Computed values

Within r²SCAN, CrAlSe$_3$ (Pnma) (remark: without LO-TO splitting) is found to have an ω$_{max}$(Γ) of 409 cm-1.

Within r²SCAN, CaIn2O4 (Pnma) is found to have an E$_{hull}$ of 0.0 meV per atom, a cohesive energy E$_c$ of 4.87 eV atom⁻¹ and a crystal density of 6.30 g/cc.

CsGeSb (P3m1) was studied in HSE06, where its computed band-gap energy equals 0.3 eV.

C$_{34}$H$_{18}$O$_2$ (C2) was studied in r²SCAN+rVV10, where its effective hole mass parallel to b equals 1.6 m₀ and its effective hole mass along a direction tilted 15° from the normal to the a–b plane equals 26 m₀.

Na2MgPdH6 (P4/mmm) was studied in HSE06, where its computed band-gap energy equals 0.0 eV.

Tm$_3$NdS$_6$ (P2$_1$/m) was studied in r²SCAN, where its electron effective mass m$_n$* (density of states) equals 0.78 m₀, its conduction band effective density of states N$_c$ at 300 K equals 1.7e+19 per cm³, its energy difference between the first and second conduction bands equals 0.63 eV, its hole effective mass equals 0.73 m₀, its valence band DOS mass equals 0.98 m₀ and its effective density of states in the valence band at 300 K equals 2.4e+19 per cm³.

Within r²SCAN, PbAuY (F$\bar{4}$3m) is found to have a G-modulus of 39.0 GPa, a Young's modulus E of 101 GPa, a Poisson's ratio ν of 0.29, a crystal density of 10.4 g/cc, a modulus of hydrostatic compression of 80.1 GPa and an elastic anisotropy (universal index) of 0.10.

In(101) on SiO2(0001) (quartz structure) was studied in r²SCAN+rVV10, where its interfacial distance equals 3.46 Å.

Sn$_2$Si$_7$C (R3m) (+1.5% biaxial (0001) strain at constant perpendicular cell length) was studied in PBEsol, where its min. optical phonon freq. at Γ (imag. as negative) equals 48.84 cm-1.

A neutral Mg vacancy (VMg) in Sn$_3$Mg$_4$Ca (P4/mmm) (pure-element reservoirs, 32-atom supercell) was studied in HSE06 (remark: doubtful: it includes the strain energy of another functional's geometry), where its formation enthalpy equals 0.8 eV.

Within r²SCAN, β1-Ni$_3$Si is found to have a nickel electric field gradient (V$_{zz}$) of -5.10 ×10²¹ V/m², a nickel electric field gradient (EFG) asymmetry parameter of 0.00, a size of the Ni NMR quadrupolar coupling C$_Q$ of 20.0 MHz, a max. NQR freq. (Ni) of 9.98 MHz and a silicon electric field gradient (V$_{zz}$) of 0.00 ×10²¹ V/m².

MnRhPdZn (F-43m) was studied in r²SCAN with spin–orbit coupling, where its Rh orbital moment for magnetization along [1 $\bar{1}$ 1] equals -0.019 Bohr magnetons, its Pd orbital moment for magnetization along [1 $\bar{1}$ 1] equals 0.001 Bohr magnetons, its Rh orbital moment for magnetization along [110] equals -0.004 Bohr magnetons and its Pd orbital moment for magnetization along [110] equals 0.004 Bohr magnetons.

The neutral N interstitial (N$_{\mathrm{i}}$) in Au$_9$MnMg$_2$ (P4/mmm) (24 atoms per supercell) was studied in r²SCAN, where its maximum atomic displacement in the host lattice equals 0.235 Å.

Within r²SCAN with HSE06 band edges, a S vacancy (VS) in 15R-ZnS (R3m) (Wyckoff position 3a (0, 0, 0.58)) is found to have a trap level E$_t$ − E$_v$ (0/2+) of 1.58 eV, a trap depth E$_c$ − E$_t$ (0/2+) of 1.84 eV, an acceptor ionization energy (−/0) of 2.97 eV, a trap depth E$_c$ − E$_t$ (−/0) of 0.45 eV, a trap level E$_t$ − E$_v$ (2−/−) of 2.98 eV and a trap depth E$_c$ − E$_t$ (2−/−) of 0.44 eV.

Within PBEsol, GeZr$_2$O$_6$ (Cm) (at the lattice parameters of HfZr$_2$O$_6$) (remark: without LO-TO splitting) is found to have an ω$_{max}$(Γ) of 691 cm-1.

Within r²SCAN+U, Fe$_4$La$_2$SrBa$_5$O$_{15}$ (Cc) is found to have a mean Ba Bader volume of 23.7 Å³, a mean Sr Bader volume of 15.6 Å³, a mean La Bader volume of 17.5 Å³, a mean Fe Bader volume of 9.2 Å³ and a mean O Bader volume of 14.8 Å³.

HfNb3BiS (P4mm) was studied in r²SCAN, where its computed band-gap energy equals 0.0 eV.

BiZr$_4$AsP$_2$ (P$\bar{6}$m2) was studied in r²SCAN, where its mean interband ε″ (800–2500 nm) equals 36.

RuMnP (Pnma) was studied in r²SCAN, where its manganese electric field gradient (V$_{zz}$) equals -1.14 ×10²¹ V/m², its manganese electric field gradient (EFG) asymmetry parameter equals 0.76, its size of the Mn NMR quadrupolar coupling C$_Q$ equals 9.12 MHz, its max. NQR freq. (Mn) equals 2.51 MHz, its ruthenium electric field gradient (V$_{zz}$) equals -3.52 ×10²¹ V/m² and its ruthenium electric field gradient (EFG) asymmetry parameter equals 0.37.

Within r²SCAN, Zn$_2$Au$_2$Ni (C2/m) is found to have a N(E$_F$) with SOC of 0.37 per eV per atom.

Ni$_2$MnNb (P4/mmm) was studied in r²SCAN, where its color coordinate L* equals 82, its CIELAB red-green coordinate a* equals -1, its CIELAB b* equals 1 and its colour coordinate C* (CIELAB) equals 1.

ZnTa2O6 (Imm2) was studied in r²SCAN, where its ion-clamped dielectric constant equals 5.10, its ε$_{ion}$ equals 82.2, its refr. index equals 2.26, its birefringence Δn equals 0.142, its reflectance in the transparent region below the gap equals 0.149 and its electronic polarizability α$_e$ equals 14.9 Å³ per formula unit.

Within r²SCAN with HSE06 band edges, N incorporated on the O sublattice (NO) in Nb$_2$Ca$_4$O$_9$ (P2$_1$/c) (Wyckoff 4e, fractional coordinates (0.48, 0.21, 0.22), defect formation energy minimized over allowed chemical potentials) (remark: further charges may be stable) is found to have an energy of defect formation with the Fermi level at the gap centre of 1.96 eV.

Within r²SCAN shifted to the HSE06 gap, Ti2RhIrAs2 (Pm) is found to have a RI (long-wavelength limit) of 3.86, an ion-clamped dielectric constant of 14.9, a refractive index at 589 nm of 4.62, a double refraction at long wavelengths of 0.002, a refractive-index anisotropy at 589 nm of 0.008 and a threshold energy for direct absorption of 1 per micrometer of 2.17 eV.